| Crystal | Space group | Functional | Remark | N(E) within ~0.4 eV of EF [states/eV per atom] |
|---|---|---|---|---|
| Au13Cu3 | Amm2 | optB88-vdW | doubtful | 0.275 |